DFT results

Crystal, Space group, Case, Method, Result
CoRhFeSi, "F-43m, #216", "+2% uniaxial strain along [001], other dimensions held", HSE, "density of states within about 0.2 eV of the Fermi level 0.126 states/eV per atom; spin polarisation near the Fermi level 95.45 %; largest spin moment on one atom 3.562 μB; energy relative to the unstrained cell 4.210 meV/atom; uniaxial stress, positive in tension 5.538 GPa"
Co2Ru3W, "P-6m2, #187", -, rMS-RPBEl, density of states within about 0.2 eV of the Fermi level 0.942 states/eV per atom; spin polarisation near the Fermi level 3.38 %; largest spin moment on one atom 1.399 μB
RhPt2Ga2, P-3m1, "(10-11) surface, 8.8 Å film", mTASK, density of states within about 0.2 eV of the Fermi level 0.435 states/eV per atom
AuBaGe3, "I4mm, #107", -, r²SCAN, "density of states within about 0.2 eV of the Fermi level 0.231 states/eV per atom; Drude plasma energy (mean over directions) 4.908 eV; Drude plasma energy (in the basal plane) 5.766 eV; Drude plasma energy (along c) 2.398 eV; resistivity times mean free path, ρλ (mean over directions) 20.30 10⁻¹⁶ Ω m²; resistivity times mean free path, ρλ (in the basal plane) 15.01 10⁻¹⁶ Ω m²"
WVNbTi, "F-43m, #216", -, OFR2, density of states within about 0.2 eV of the Fermi level 1.666 states/eV per atom; mean Fermi velocity 3.762 10⁵ m/s
RaCd2Sb2, P-3m1, at 2 GPa, GGA-PBEsol, density of states within about 0.2 eV of the Fermi level 0.032 states/eV per atom
Al5N3As2, "R3m, #160", on the lattice of Ga5N3As2, GGA-PBEsol, density of states within about 0.2 eV of the Fermi level 0.153 states/eV per atom
SrMgScPt2, I-4m2, on the lattice of SrMgTiPt2, LDA, density of states within about 0.2 eV of the Fermi level 0.452 states/eV per atom